DFT results

ScMnPt6 [No. 123] | r²SCAN | magnetic moment per formula unit: 4.62 μB